Simulation summary

Within r2SCAN+rVV10, Fm-3m Ar(110) on P63mc ZnO(11-20) is found to have an interface separation energy of 0.153 J/m2, a minimum distance across the interface d_min of 2.89 Å and an interfacial dipole energy of -0.681 eV.
Within r2SCAN+rVV10, orthorhombic germanium monosulfide (100) deposited on hexagonal tungsten disulfide (0001) is found to have an interface separation energy of 0.409 J/m2, a minimum distance across the interface d_min of 3.25 Å and an interfacial dipole energy of -0.0406 eV.
Within r2SCAN+rVV10, orthorhombic YCuS2(100) deposited on monoclinic tantalum oxynitride (111) is found to have an interface separation energy of 1.24 J/m2, a minimum distance across the interface d_min of 2.18 Å and an interfacial dipole energy of 0.481 eV.
Within r2SCAN+rVV10, orthorhombic TaVO5(100) deposited on trigonal BaMg2As2(10-11) is found to have an interface separation energy of 0.46 J/m2 and a minimum distance across the interface d_min of 1.95 Å.
orthorhombic strontium carbonate (100) deposited on orthorhombic Ge2ON2(110), coincidence cell 2 was studied in r2SCAN+rVV10, where its interface separation energy equals 0.886 J/m2, its minimum distance across the interface d_min equals 1.86 Å and its interfacial dipole energy equals -0.960 eV.
Within r2SCAN+rVV10, Fd-3m YPt2(110) on Pnma GdAlO3(001) (remark: this method failed a lab check: work of separation) is found to have an interface separation energy of 2.05 J/m2.
Within r2SCAN+rVV10, fcc silver(111) deposited on orthorhombic strontium hydride (001) (remark: this method failed a lab check: work of separation) is found to have an interface separation energy of 0.890 J/m2.
Cmcm CrB(010) on F-43m SiGe(110) was studied in r2SCAN+rVV10 (remark: this method failed a lab check: work of separation), where its interface separation energy equals 3.91 J/m2.
hexagonal tantalum disulfide (0001) deposited on fcc copper(111) was studied in r2SCAN+rVV10, where its interface separation energy equals 1.65 J/m2, its minimum distance across the interface d_min equals 2.21 Å and its work function of TaS2 minus that of Cu equals 1.20 eV.
fcc aluminum(111) deposited on hexagonal gallium(II) sulfide (0001) was studied in r2SCAN+rVV10 (remark: this method failed a lab check: work of separation), where its interface separation energy equals 0.319 J/m2.
Within r2SCAN+rVV10, tetragonal tellurium dioxide (101) deposited on rhombohedral gallium oxide (0001) is found to have an interface separation energy of 1.17 J/m2, a minimum distance across the interface d_min of 1.89 Å and an interfacial dipole energy of -1.13 eV.
tetragonal magnesium fluoride (110) deposited on cubic potassium chloride (100) was studied in r2SCAN+rVV10, where its interface separation energy equals 0.335 J/m2, its minimum distance across the interface d_min equals 2.81 Å and its interfacial dipole energy equals 0.691 eV.